Simulation summary

RuCo2Ni2Al5 [Amm2] by GGA-PBEsol => conventional cell volume 237.6 Å³, number of formula units Z 2
Sr2PoBr2 [P-3m1] by r2SCAN+rVV10 => conventional cell volume 178.9 Å³, number of formula units Z 1
Bi4In4K3 [No. 71] by r2SCAN+rVV10 => conventional cell volume (Z = 2) 754.2 Å³
AgInSbSe4 [Imma] by r2SCAN+rVV10 => conventional cell volume 734.4 Å³, number of atoms in the cell 28
Al5Cu [No. 164] by EAM (force field) => conventional cell volume (Z = 1) 95.33 Å³
As2Ir2Rb [No. 139] by AM05 => conventional cell volume 224.3 Å³, number of atoms in the cell 10
La2S3 [Pnma] by HSE => conventional cell volume (Z = 4) 499.8 Å³
OsPt3B [R-3m] by r²SCAN => conventional cell volume (hexagonal axes) 400.2 Å³, number of atoms in the cell 30
Ca2CuO6Os [No. 14] by r²SCAN => conventional cell volume 227.6 Å³, number of formula units Z 2, volume per atom 11.38 Å³
BCo2Fe2 [No. 11] by r²SCAN => conventional cell volume 701.4 Å³, number of atoms in the cell 70
Nb2Si6Ti [No. 21] by r2SCAN+SOC => conventional cell volume 258.7 Å³, number of formula units Z 2
HfZrTaN3 [P-3m1] by MACE-MPA-0 (machine-learned potential) => conventional cell volume (Z = 2) 138.8 Å³
TlBaI3 [R-3] by r2SCAN+rVV10 => conventional cell volume (hexagonal axes, 30 atoms) 1501 Å³
Bi3La2Pt5 [No. 72] by r²SCAN => conventional cell volume 954.8 Å³, number of atoms in the cell 40
Ga2GeSb2Te7 [No. 156] by rev-vdW-DF2 => conventional cell volume (Z = 1) 351.7 Å³
Mo2BGe [P63/mmc] by r²SCAN => conventional cell volume 108.3 Å³, number of atoms in the cell 8, volume per atom 13.54 Å³
Ni2PdTi6W3 [No. 71] by HSEsol => conventional cell volume (24 atoms) 345.6 Å³
CrGa2 [P4/mmm] by r²SCAN => conventional cell volume 51.42 Å³, number of formula units Z 1
Mg2O7Ta2 [No. 12] by GGA-PBEsol => conventional cell volume 298.0 Å³, number of formula units Z 2, volume per atom 13.54 Å³
B2CoMn [No. 31] by MACE-MPA-0 (machine-learned potential) => conventional cell volume (Z = 2) 61.75 Å³, volume per atom 7.719 Å³
BaCo2(AsO4)2 [R-3] by r2SCAN+U => conventional cell volume (hexagonal axes, 39 atoms) 512.1 Å³
AsGa2N [No. 8] by GGA-PBEsol => conventional cell volume 387.2 Å³, number of formula units Z 6
Co5Ni7 [No. 65] by r²SCAN => conventional cell volume (24 atoms) 254.0 Å³
Al2SeTe2 [No. 36] by optB88-vdW => conventional cell volume 1216 Å³, number of formula units Z 8
hexagonal Bi2Ge2Te5 [No. 164] by rev-vdW-DF2 => conventional cell volume 281.2 Å³, number of atoms in the cell 9, volume per atom 31.25 Å³
Al3CuPd2 [No. 164] by MACE-MPA-0 (machine-learned potential) => conventional cell volume 83.61 Å³, number of atoms in the cell 6
Al3CoRu2 [No. 123] by r²SCAN => conventional cell volume (6 atoms) 76.01 Å³, volume per atom 12.67 Å³
AlYZn [No. 12] by r²SCAN => conventional cell volume 245.2 Å³, number of atoms in the cell 12, volume per atom 20.43 Å³
ordered MnP0.5As0.5 [No. 187] by SevenNet-l3i5 (machine-learned potential) => conventional cell volume 58.21 Å³, number of atoms in the cell 4
HgMg2O4Zn [No. 38] by GGA-PBE => conventional cell volume (16 atoms) 228.1 Å³, volume per atom 14.26 Å³
CSi3 [Cm] by r²SCAN => conventional cell volume (Z = 4) 232.5 Å³
Mg4Te5Zn [No. 160] by GGA-PBEsol => conventional cell volume (hexagonal axes) 966.8 Å³, number of formula units Z 3